DFT results

| compound | symmetry | system | theory | remark | formation energy for EF in the middle of the band gap [eV] |
|---|---|---|---|---|---|
| cesium silver hafnium telluride (CsAgHfTe3) | P21/m | Te vacancy defect (Vac_Te), lattice site 2e (0.53, 0.25, 0.87), growth environment where the defect forms most readily | r2SCAN+rVV10 with HSE06 band edges | further charges may be stable | 2.00 |
| HgCd3Se4 | P-43m | Li on Hg's site, in the growth that favours it most | r2SCAN+rVV10 with HSE06 band edges | - | 0.41 |
| InCdPSe | R3m | O on the P site (O_P), Δμ at the growth limit of lowest defect ΔHf | r2SCAN+rVV10 with HSE06 band edges | - | 1.48 |
| double perovskite PtZnLa2O6 | - | Al on the Zn site (Al_Zn), Δμ at the growth limit of lowest defect ΔHf | r2SCAN with HSE06 band edges | - | 0.88 |
| Y3ScO6 | Cmc21 | interstitial Sc, in the growth that favours it most | r2SCAN with HSE06 band edges | further charges may be stable | -1.21 |
| RbTmP4O12 | P21/c | interstitial H, in the growth that favours it most | r2SCAN with HSE06 band edges | - | 1.36 |
| yttrium bismuth oxide (YBiO3) | R3c | Sn on the Bi site (Sn_Bi), Δμ at the growth limit of lowest defect ΔHf | r2SCAN with HSE06 band edges | - | 1.28 |
| magnesium arsenide (MgAs4) | P41212 | Sn on the As site (Sn_As), 8b position, fractional coordinates 0.07, 0.68, 0.8, optimal growth conditions for forming the defect | r2SCAN with HSE06 band edges | - | 0.62 |
| KGeO(PO4) | Pna21 | Ga on Ge's site, site 4a at 0.13 0.5 0.56, in the growth that favours it most | r2SCAN with HSE06 band edges | - | 0.29 |
| indium aluminum phosphide (InAl2P3) | Cc | P on the Al site (P_Al), 4a site, fractional coordinates 0.0, 0.42, 1, growth limit where the defect forms most readily | r2SCAN with HSE06 band edges | - | 1.70 |
| Te2O3F2 | P-1 | F on the O site (F_O), 2i site at (0.14, 0.68, 0.07), under the growth conditions most favorable for the defect | r2SCAN+rVV10 with HSE06 band edges | further charges may be stable | 0.08 |
| antifluorite Li2O | - | Mg on the Li site (Mg_Li), Δμ at the growth limit of lowest defect ΔHf | r2SCAN with HSE06 band edges | further charges may be stable | 0.28 |